Computed values

We ran r2SCAN on KLiCrO4 (100) in No. 82 (11.0 Å film) and found that its surface ionization energy is 5.83 eV.